Computed values

Calculations on tetragonal Ba8Ta9O27 (210) [P4/mmm] with DFT (r2SCAN) yield a surface energy of 1.2 J/m².
Calculations on orthorhombic tellurium(IV) oxide (120) [Pbcn] with DFT (r2SCAN) yield a surface energy of 0.2 J/m².
With DFT (r2SCAN), we obtain for orthorhombic CaZn (110) [Cmcm] (terminated by Ca over Zn) a surface energy of 0.8 J/m².
With DFT (r2SCAN), we obtain for the (0001) surface of LiScS2 [R-3m] a surface energy of 0.5 J/m².